Calculated properties

Formula & Space group & Theory & Result \\
\hline
beta-PbO$_{2}$ & P4$_{2}$/mnm, No. 136 & r2SCAN & unit cell volume (6 atoms) 84.60 Å³ \\
Cs2SnF6 & P-3m1 & r2SCAN & unit cell volume (Z = 1) 173.3 Å³ \\
USi3 & Pm-3m & B3LYP & unit cell volume (Z = 1) 69.76 Å³; volume per atom 17.44 Å³ \\
FeTaO$_{4}$ & P2/c, No. 13 & r2SCAN & unit cell volume 130.6 Å³; number of formula units Z 2 \\
MgSnP & P4/nmm, No. 129 & RPBE+D3 & unit cell volume (6 atoms) 135.3 Å³ \\
InAlN$_{2}$ & Cm, No. 8 & r2SCAN & unit cell volume 205.1 Å³; number of formula units Z 4 \\
MnAs & Fm$\bar{3}$m, No. 225 & r2SCAN & unit cell volume (Z = 4) 142.8 Å³; volume per atom 17.85 Å³ \\
filled skutterudite LaOs4P12 & Im-3 & PBEsol & unit cell volume (Z = 2) 525.9 Å³; volume per atom 15.47 Å³ \\
LaPu$_{2}$I$_{6}$ & C2/m, No. 12 & r2SCAN+rVV10 & unit cell volume 705.2 Å³; number of atoms in the cell 18 \\
Pd$_{2}$Te$_{3}$ & R$\bar{3}$m, No. 166 & r2SCAN+rVV10 & unit cell volume (hexagonal axes, Z = 6) 707.7 Å³; volume per atom 23.59 Å³ \\
Hf$_{2}$TaNb$_{5}$S$_{12}$ & P1, No. 1 & LC-ωPBE & unit cell volume (20 atoms) 419.0 Å³ \\
Ga$_{2}$Sc$_{3}$N$_{5}$ & C2/m, No. 12 & r2SCAN & unit cell volume 214.9 Å³; number of formula units Z 2; volume per atom 10.75 Å³ \\
B2 YMg & Pm$\bar{3}$m, No. 221 & PBEsol & unit cell volume (Z = 1) 53.08 Å³ \\
Cu$_{2}$AgNi$_{3}$O$_{6}$ & C2/m, No. 12 & r2SCAN & unit cell volume (24 atoms) 255.2 Å³ \\
zincblende HgSe & F$\bar{4}$3m, No. 216 & PBEsol & unit cell volume (Z = 4) 230.7 Å³; volume per atom 28.83 Å³ \\
Zr$_{3}$NbAl$_{2}$C$_{2}$ & P3m1, No. 156 & PET-OMat-S (machine-learned potential) & unit cell volume 133.5 Å³; number of atoms in the cell 8 \\
rocksalt VN & - & optB88-vdW & unit cell volume 69.76 Å³; number of atoms in the cell 8 \\
Pd$_{12}$Cu$_{6}$Al & R$\bar{3}$, No. 148 & r2SCAN & unit cell volume (hexagonal axes, 57 atoms) 789.4 Å³; volume per atom 13.85 Å³ \\
PbTa$_{6}$C$_{3}$Ge$_{4}$ & R3m, No. 160 & PBEsol & unit cell volume (hexagonal axes) 737.6 Å³; number of atoms in the cell 42 \\
SiSn & P3m1, No. 156 & LDA & unit cell volume 159.2 Å³; number of formula units Z 3 \\
AgSbOTe & P3m1 & PBE+D3(BJ) & unit cell volume (Z = 3) 253.8 Å³; volume per atom 21.15 Å³ \\
Sr$_{2}$LaNbO$_{6}$ & R$\bar{3}$, No. 148 & r2SCAN & unit cell volume (hexagonal axes, Z = 3) 457.4 Å³ \\
Ag4SeSO8 & F222 & SevenNet-l3i5 (machine-learned potential) & unit cell volume 844.2 Å³; number of formula units Z 4 \\
Ru$_{6}$Pt & R$\bar{3}$m, No. 166 & SevenNet-l3i5 (machine-learned potential) & unit cell volume (hexagonal axes, 21 atoms) 299.0 Å³ \\